Simulation summary

crystal & space group & method & result \\
\hline
orthorhombic Ag$_{6}$BaPd$_{6}$ & Immm & r2SCAN meta-GGA & unit cell volume (Z = 2) 472.7 Å³; volume per atom 18.18 Å³ \\
Hg5Zn7S12 & P21 & r²SCANh & unit cell volume 1053 Å³; number of formula units Z 2 \\
orthorhombic CoFeMn & Fmm2 & DFT (PBEsol) & unit cell volume 128.8 Å³; number of formula units Z 4 \\
trigonal ordered WS$_{1.5}$Se$_{0.5}$ & P3m1 & GFN1-xTB (tight binding) & unit cell volume 104.6 Å³; number of atoms in the cell 6; volume per atom 17.44 Å³ \\
monoclinic ordered Sn$_{0.125}$Si$_{0.875}$ & Cm & GFN1-xTB (tight binding) & unit cell volume (16 atoms) 367.1 Å³; volume per atom 22.94 Å³ \\
tetragonal CoSi$_{2}$V & P4/nmm & HSE06 hybrid DFT & unit cell volume 95.83 Å³; number of atoms in the cell 8 \\
La2Mn3Ge2Si4 & Cmcm & DFT (PBE) & unit cell volume (44 atoms) 824.1 Å³ \\
rhombohedral Bi$_{7}$Cd$_{16}$LuO$_{48}$Sb$_{8}$ & R3 & r²SCANh & unit cell volume (hexagonal axes) 3254 Å³; number of formula units Z 3 \\
orthorhombic In$_{3}$IrNb$_{12}$ & Pmmm & r2SCAN meta-GGA & unit cell volume 292.0 Å³; number of atoms in the cell 16; volume per atom 18.25 Å³ \\
tetragonal CuGa$_{2}$LaZn & I-4m2 & HSE06 hybrid DFT & unit cell volume (10 atoms) 193.1 Å³; volume per atom 19.31 Å³ \\
cubic PtZn$_{7}$ & Fm-3m & DFT (PBEsol) & unit cell volume 443.6 Å³; number of atoms in the cell 32 \\
hexagonal CaO & P6$_{3}$/mmc & DFT-LDA & unit cell volume (4 atoms) 62.08 Å³ \\
rhombohedral ordered SrS$_{0.5}$Se$_{0.5}$ & R3m & DFT-LDA & unit cell volume (hexagonal axes) 333.0 Å³; number of atoms in the cell 12 \\
monoclinic Zn$_{7}$(CN$_{2}$)$_{6}$(OH)F & Cm & r²SCAN+rVV10 & unit cell volume 711.2 Å³; number of atoms in the cell 56; volume per atom 12.70 Å³ \\
Fe2PtCoNi4 & P4/mmm & DFT-LDA & unit cell volume (8 atoms) 87.34 Å³ \\
orthorhombic GeRbSe$_{4}$Sm & P2$_{1}$2$_{1}$2$_{1}$ & r²SCAN+rVV10 & unit cell volume (28 atoms) 833.3 Å³ \\
orthorhombic Ca$_{3}$OSi & Imma & DFT (PBEsol) & unit cell volume (Z = 4) 404.7 Å³; volume per atom 20.24 Å³ \\
orthorhombic Cl$_{9}$Nb$_{2}$S$_{4}$Tl$_{5}$ & Immm & DFT (PBE) & unit cell volume 1126 Å³; number of atoms in the cell 40 \\
monoclinic Fe$_{2}$SiTa$_{3}$ & C2/m & r2SCAN meta-GGA & unit cell volume (Z = 26) 2253 Å³; volume per atom 14.44 Å³ \\
triclinic NaLiH$_{8}$N$_{6}$C$_{6}$O$_{8}$ & P1 & PBE+D3(BJ) & unit cell volume (30 atoms) 284.9 Å³; volume per atom 9.495 Å³ \\
LaBiO2IBr & Imm2 & HSE06+D3 & unit cell volume 587.6 Å³; number of formula units Z 4; volume per atom 24.48 Å³ \\
tetragonal CaSnTe$_{2}$ & P4/nmm & r²SCAN+rVV10 & unit cell volume 256.2 Å³; number of formula units Z 2 \\
triclinic NiRhTa$_{5}$V & P1 & DFT (PBEsol) & unit cell volume 126.2 Å³; number of formula units Z 1 \\
monoclinic Bi$_{2}$Sn$_{2}$Sr & P2$_{1}$/m & r²SCAN+rVV10 & unit cell volume 314.8 Å³; number of atoms in the cell 10; volume per atom 31.48 Å³ \\